Simulation summary

* CrFe2Ni (space group I-4m2): r²SCAN+SOC MCA constant -0.92 MJ/m³, magnetic anisotropy energy (MAE) -0.090 meV per magnetic atom, spin-only saturation magnetization μ₀M_s 0.74 T
* rhombohedral Mg2Pb5S5Se2 (space group R3m): r2SCAN meta-GGA lowest zone-center optical phonon frequency (negative if imaginary) 26.43 cm⁻¹, average lattice thermal conductivity at 300 K 1.002 W m-1 K-1, lattice thermal conductivity perpendicular to the c axis at 300 K 1.029 W m-1 K-1, lattice thermal conductivity κ_L along c at 300 K 0.948 W m-1 K-1, lattice thermal conductivity (κ_xx + κ_yy + κ_zz)/3 at 300 K with one isotope per element 1.003 W m-1 K-1
* tetragonal rubidium thallium sulfide RbTlS2 (space group I4/mcm): r²SCAN+rVV10 EFG V_zz (S) -13.7 ×10²¹ V/m², asymmetry parameter η of the S EFG tensor 0.46, S quadrupolar coupling magnitude 23.0 MHz, maximum sulfur nuclear quadrupole resonance (NQR) frequency 11.9 MHz
* monoclinic C12H22CaO14 (space group C2), (201) face, terminated by H (out of HO) over O, HO (out of H3O), H2C2, 2 H (out of H3O), HC2, O (out of HO) and O: r²SCAN+rVV10 filled surface-state position with respect to the VB maximum 0.97 eV, half the trace of the surface stress tensor (tensile positive) 0.2 N/m
* Rb3Gd(BO3)2 (space group P-3m1): HSE06 hybrid DFT calculated min. direct gap 4.36 eV
* tetragonal intermetallic V2MoIr9 (space group P4/mmm): HSEsol calculated band-gap energy 0.00 eV
* monoclinic calcium samarium tantalum oxide Ca2SmTaO6 (space group Pc): r²SCAN shifted to the HSE06 gap (remark: 4f levels left out) photon energy at which the direct absorption coefficient reaches 1 μm⁻¹ 6.13 eV, calculated absorption onset relative to the band gap 0.07 eV, photon energy at which the direct absorption coefficient reaches 10 μm⁻¹ 6.24 eV, α_dir(589 nm) 0.00 per μm, ideal solar conversion efficiency of a 0.5 micron thick PV cell without phonon-assisted absorption 0.0 %
* orthorhombic La2N3OTa (space group Immm), (100) face, t_film = 4.0 Å: HSE06 hybrid DFT surface ionization potential (IP) 3.39 eV
* monoclinic O6PbPdSe2 (space group C2/c): DFT (PBEsol) m_e* 1.91 mₑ
* monoclinic BiNO5Sr (space group Cm): r2SCAN meta-GGA (remark: signs depend on the cell's orientation) second-order nonlinear coefficient d11 -3.87 pm/V, second-order nonlinear coefficient d32 -2.43 pm/V, second-order nonlinear coefficient d12 -2.40 pm/V, second-order nonlinear coefficient d33 -0.56 pm/V, second-order nonlinear coefficient d31 -0.32 pm/V, second-order nonlinear coefficient d13 0.25 pm/V
* CoTiNbO6 (space group P42nm): r²SCAN+U shifted to the HSE06 gap ordinary index n_o at 589 nm (E ⊥ c) 2.54, refractive index for 589 nm light polarised parallel to the c-axis 2.72
* tetragonal intermetallic NbRu3Al2 (space group P4/mmm): r2SCAN meta-GGA bulk modulus B 231 GPa